## Nb2CuCS2 (space group #156), -1% biaxial strain in the (11-20) plane
DFT-r2SCAN results
perpendicular strain ε⊥ along the (11-20) normal: 0.807 %